DFT results

With r2SCAN, harmonic, we obtain for MgNi2 (No. 227) a lowest zone-centre optical mode frequency calculated with r2SCAN (negative if imaginary) of 133 cm-1, a r2SCAN wavenumber of the highest optical mode at Γ excluding the non-analytical term of 354 cm-1, a r2SCAN frequency of the softest cell-doubling mode (imaginary shown as negative) of 94 cm-1, a most negative vibrational frequency with the r2SCAN meta-GGA (0 if all frequencies are real) of 0 cm-1, a max. phonon freq. (r2SCAN) of 354 cm-1 and a r2SCAN phonon frequency averaged over all modes of 208 cm-1. With r2SCAN, harmonic, we obtain for PuMnAl2 (No. 63) a lowest zone-centre optical mode frequency calculated with r2SCAN (negative if imaginary) of 86 cm-1, a r2SCAN wavenumber of the highest optical mode at Γ excluding the non-analytical term of 323 cm-1, a r2SCAN frequency of the softest cell-doubling mode (imaginary shown as negative) of 32 cm-1, a most negative vibrational frequency with the r2SCAN meta-GGA (0 if all frequencies are real) of 0 cm-1, a max. phonon freq. (r2SCAN) of 332 cm-1 and a r2SCAN phonon frequency averaged over all modes of 194 cm-1. Calculations on Ni2Be (Pnma) with r2SCAN, harmonic yield a lowest zone-centre optical mode frequency calculated with r2SCAN (negative if imaginary) of 120 cm-1, a r2SCAN wavenumber of the highest optical mode at Γ excluding the non-analytical term of 515 cm-1, a r2SCAN frequency of the softest cell-doubling mode (imaginary shown as negative) of 64 cm-1, a most negative vibrational frequency with the r2SCAN meta-GGA (0 if all frequencies are real) of 0 cm-1, a max. phonon freq. (r2SCAN) of 515 cm-1 and a r2SCAN phonon frequency averaged over all modes of 291 cm-1.